MACE-MPA-0 (machine-learned potential) run on VFeB in P-62m finished: unit cell volume (Z = 3) = 83.07 Å³
r2SCAN meta-GGA run on Zn₃In₂F₈ in R-3m finished: unit cell volume (hexagonal axes) = 693.0 Å³, number of atoms in the cell = 39
r2SCAN meta-GGA run on MgPb2 in P-3m1 finished: unit cell volume = 84.54 Å³, number of atoms in the cell = 3
DFT-LDA run on RbCdInBr₆ in P312 (remark: doubtful: it relaxed to a cell whose proportions differ from the given one's by over 8%) finished: unit cell volume = 283.6 Å³, number of atoms in the cell = 9
HSE12s run on Cu3Au-type HfPt₃ finished: unit cell volume = 63.81 Å³, number of atoms in the cell = 4
DFT (PBEsol) run on AgSi2AsP2 in Cc finished: unit cell volume (Z = 4) = 481.2 Å³, volume per atom = 20.05 Å³
r2SCANh run on Cd₂InAsTe in R3m finished: unit cell volume (hexagonal axes, 15 atoms) = 449.2 Å³
SOGGA run on PrAuO₃ in R-3c (remark: doubtful: the cell isn't fully relaxed) finished: unit cell volume (hexagonal axes, Z = 6) = 397.1 Å³
r2SCAN meta-GGA run on ordered ZnSe₀.₅Te₀.₅ in P-4m2 finished: unit cell volume (4 atoms) = 102.3 Å³
r2SCAN meta-GGA run on LaYV₂O₈ in I-4m2 finished: unit cell volume (Z = 2) = 342.3 Å³
DFT (PBEsol) run on ordered Al₂S₀.₅Se₂.₅ in C2/m finished: unit cell volume (20 atoms) = 405.6 Å³, volume per atom = 20.28 Å³
DFT (PBEsol) run on Th₂P₂Se in P-3m1 finished: unit cell volume (Z = 1) = 125.2 Å³